Calculated properties

[r²SCAN] Gd₇Pt₂Te₂ (Imm2): unit cell volume (22 atoms) = 623.5 Å³
[LDA] ScSb₃S₆ (R-3): unit cell volume (hexagonal axes) = 1464 Å³, number of formula units Z = 6, volume per atom = 24.39 Å³
[HSE06+D3] In₂Br₄ICl (Cm): unit cell volume = 532.1 Å³, number of formula units Z = 2
[rev-vdW-DF2] SnGeSe2 (Pmc21): unit cell volume = 202.5 Å³, number of formula units Z = 2
[r²SCAN] Li4NiPtSb2 (I-42d): unit cell volume (32 atoms) = 477.1 Å³, volume per atom = 14.91 Å³
[r²SCAN] La₃CuO (Pnma): unit cell volume (20 atoms) = 488.8 Å³
[GFN1-xTB (tight binding)] CSi₃ (P-4m2): unit cell volume (Z = 1) = 64.14 Å³, volume per atom = 16.04 Å³
[SevenNet-0 (machine-learned potential)] Cs3Bi (Fm-3m): unit cell volume = 794.9 Å³, number of atoms in the cell = 16
[r2SCAN+rVV10] Te2Se (P63mc): unit cell volume (6 atoms) = 182.8 Å³, volume per atom = 30.46 Å³
[r2SCAN+rVV10] MnOBr (Pmmn): unit cell volume (6 atoms) = 106.0 Å³, volume per atom = 17.66 Å³
[PBEsol+U] LaMnSbO₆ (P312): unit cell volume (Z = 1) = 118.6 Å³
[r2SCAN+rVV10] LiFeO₆Cl (P312): unit cell volume = 85.03 Å³, number of atoms in the cell = 9
[MACE-MPA-0 (machine-learned potential)] Co3LaB (Pm-3m): unit cell volume = 66.59 Å³, number of formula units Z = 1, volume per atom = 13.32 Å³
[r2SCAN+U] Al3V5O12 (P1): unit cell volume = 191.0 Å³, number of formula units Z = 1, volume per atom = 9.550 Å³
[r²SCAN] MnOsAl4 (P4/mmm): unit cell volume (Z = 1) = 83.58 Å³
[PET-OMat-S (machine-learned potential)] HgZn₂Te₃ (Cc): unit cell volume = 762.4 Å³, number of formula units Z = 4, volume per atom = 31.77 Å³